First-principles data

When Ta5Ni [P2/m, No. 10] is calculated with hybrid DFT (HSE06), the calculated band-gap energy is 0.00 eV.
We ran HSE06 + SOC on holes in PbUO4 [Pbcm, No. 57] and found that its thermopower at 600 K for a doping level of 1e+18 cm⁻³ is 572 uV/K, its thermopower at 600 K for a doping level of 1e+19 cm⁻³ is 375 uV/K, its thermopower at 600 K for a doping level of 1e+20 cm⁻³ is 187 uV/K and its thermopower at 600 K for a doping level of 1e+21 cm⁻³ is 51 uV/K.
We ran DFT (r2SCAN) on BaLaZnRuO6 [P1, No. 1] and found that its C45 is -6.7 GPa, its C46 is 2.5 GPa and its C56 is -10.9 GPa.
We ran DFT (r2SCAN) on Mn3C [Cmcm, No. 63] and found that its optical dielectric constant (real part, 633 nm) is 8.1 and its imaginary part of the relative permittivity at 633 nm is 23.
We ran MS-B86bl on neutral Va_Ba in BaMg11Zn [C2/m, No. 12] (simulation box of 52 atoms) and found that its D(E) averaged from about 0.4 eV below to about 0.4 eV above E_F is 0.457 states/eV per atom.
We ran DFT (r2SCAN) on the As 3d core level of GeAsSe [Pnna] (reference: arsenic, in space group 166) and found that its binding energy E_B (E_VBM = 0) is 40.43 eV, its XPS chemical shift is -1.27 eV, its initial-state core-level shift is -1.60 eV and its core-hole screening contribution to the binding energy shift is 0.33 eV.
When Nb2TiSnS8 [P-1, No. 2] (ε_[001] = +1.5%, uniaxial) is calculated with rev-vdW-DF2, the calculated band-gap energy is 0.00 eV.
When Au4GaSn2Sb [P2/m, No. 10] is calculated with hybrid DFT (HSE06), the calculated band-gap energy is 0.00 eV.
When PdAu [C2/m] is calculated with hybrid DFT (HSE06), the atomic volume is 16.2 Å^3/atom.
We ran DFT (PBEsol) on TaCo [Pm-3m] (-2% biaxial strain in the (001) plane) (remark: not the ground state; doubtful) and found that its D(E) averaged from about 0.2 eV below to about 0.2 eV above E_F is 1.403 states/eV per atom, its MAE (positive for easy axis) is 0.451 meV atom⁻¹, its MCA energy density (+ easy axis, − easy plane) is 5.162 MJ/m³ and its strain-induced change in total energy is -2.517 meV atom⁻¹.
We ran DFT (r2SCAN) on SrCu2GeS4 [Pmn21, No. 31] and found that its distance to the convex hull is 53 meV atom⁻¹, its E_coh per atom is 4.05 eV per atom and its volumetric mass density is 4.06 g/cm³. As measured, SrCu2GeS4 (trigonal) has a density of 4 g/cm³ (experimental density).
We ran r2SCAN+rVV10 on K2U2ZrS6 [C2/m, No. 12] and found that its net magnetic moment μ is 0.55 Bohr magnetons per atom.
We ran r2SCAN+rVV10 with HSE06 band edges on CuCrO2(1-102) [R-3m] grown on ZrO2(110) [Fm-3m] and found that its VBO (film relative to the substrate) is 1.98 eV and its CBO (film relative to the substrate) is 0.244 eV.
When CsNiCuH6 [P312, No. 149] is calculated with r2SCAN shifted to the HSE06 gap, the static refractive index n(0) is 2.34, the ε_inf is 5.48, the index of refraction at 589 nm is 3.57, the optical anisotropy Δn in the long-wavelength limit is 0.591, the birefringence Δn at 589 nm is 2.111 and the direct absorption onset at α = 1 μm⁻¹ is 2.08 eV.
We ran r2SCAN+rVV10 on Nb2Mn3Os [P63/mmc, No. 194] and found that its atomic volume is 14.5 Å^3/atom.
We ran hybrid DFT (HSE06) on BeTe [F-43m, No. 216] (ε_[110] = -1.5%, uniaxial) and found that its atomic volume is 22.1 Å^3/atom.